{"compound": "PbFCl-type zirconium oxide sulfide", "method": "DFT-LDA", "unit cell volume (6 atoms) [Å³]": 78.34, "volume per atom [Å³]": 13.06}
{"compound": "triclinic C10H6O2N2F6", "space_group": "P-1", "method": "r²SCAN+rVV10", "unit cell volume [Å³]": 248.6, "number of atoms in the cell": 26, "volume per atom [Å³]": 9.560}
{"compound": "Sr3HfTi2Pt6", "space_group": "Cmmm", "method": "DFT (PBEsol)", "unit cell volume (Z = 2) [Å³]": 475.6}
{"compound": "cubic Ni3Mo", "space_group": "Pm-3n", "method": "DFT (PBEsol)", "unit cell volume [Å³]": 93.07, "number of atoms in the cell": 8}
{"compound": "monoclinic SnPb4Se5", "space_group": "C2/m", "method": "HSE06 hybrid DFT", "unit cell volume [Å³]": 579.2, "number of atoms in the cell": 20}
{"compound": "monoclinic Ga2In2BAs5", "space_group": "C2", "method": "PET-OMAD-S+D3(BJ) (machine-learned potential)", "unit cell volume [Å³]": 881.6, "number of atoms in the cell": 40}
{"compound": "CdBeZn2S4", "space_group": "P3m1", "method": "TM", "remark": "doubtful: the cell isn't fully relaxed", "unit cell volume (8 atoms) [Å³]": 154.5}
{"compound": "orthorhombic CoMoSi", "space_group": "Pnma", "method": "r2SCAN meta-GGA", "unit cell volume [Å³]": 149.4, "number of atoms in the cell": 12}